DFT results

Within PBEsol+DMFT, an ultrathin sheet of ruthenium(III) iodide (RuI$_{3}$) (R$\bar{3}$) (2 layers) is found to have a Sommerfeld coefficient γ of 14.812 mJ/(mol K²).